Compound	Space group	Case	Functional	Remark	Result
CsIrHF6	P1	193Ir Mössbauer spectrum	r²SCAN	-	isomeric shift of iridium referred to Ir metal -1.70 mm/s
tetragonal CaMnCuC	P4/nmm, tetragonal	-	r²SCAN	metallic, and in good metals electrons carry most of the heat	B/G ratio 2.19; speed of sound (longitudinal) 5.46 km s⁻¹; transverse acoustic velocity 2.91 km s⁻¹; average elastic wave velocity vm 3.25 km s⁻¹; Debye temperature (ΘD) 394 K; minimum lattice contribution to the thermal conductivity 1.0 W m-1 K-1
orthorhombic ordered Na0.5Li0.5N	Pnma, orthorhombic	-	r²SCAN	-	r²SCAN fraction of the positive part of CTE(300 K) compensated by modes with γi < 0 0.00 %; tensile modulus × squared mean CLTE (300 K, r2SCAN) 70.6 J/(m³ K²)
tetragonal In6AsSb5	P4mm, tetragonal	substitutional Pb impurity at the In site (Pb_In) (next to 2 In and 8 Sb), 1-in-12 replacement	r²SCAN	-	lattice constant c 10.57 angstrom; per-atom volume change ΔV/V0 0.394 %
Heusler Co2TiSn	Fm-3m	(111) surface, ending in half a plane of Ti over Co	r²SCAN	-	surface relaxation Δz of the outer Ti atoms (relative to the slab center, outward positive) -0.24 angstrom
rhombohedral caesium hexafluoroantimonate (CsSbF6)	R-3, rhombohedral	conduction electrons	HSE06 with spin–orbit coupling	-	thermopower S with 1e+18 carriers/cm³ at 300 K -464 μV K⁻¹; thermopower S with 1e+19 carriers/cm³ at 300 K -270 μV K⁻¹; thermopower S with 1e+20 carriers/cm³ at 300 K -104 μV K⁻¹; thermopower S with 1e+21 carriers/cm³ at 300 K -25 μV K⁻¹
triclinic C10H8N2O4Zn	P-1, triclinic	-	r2SCAN+rVV10	-	nitrogen 2p occupation number per atom 2.7; occupied N 2p band center relative to the valence band maximum -6.93 eV; hydrogen 1s occupation number per atom 0.7; occupied H 1s band center relative to the valence band maximum -6.34 eV; zinc 3d occupation number per atom 10; occupied Zn 3d band center relative to the valence band maximum -4.72 eV
trigonal Tl3SrCd2F9	P-3m1, trigonal	-	r²SCAN	-	E_hull 47 meV atom⁻¹; crystal binding energy relative to isolated atoms 3.76 eV atom⁻¹; ρ 6.55 g/cm3; SOC-corrected formation energy -2.517 eV atom⁻¹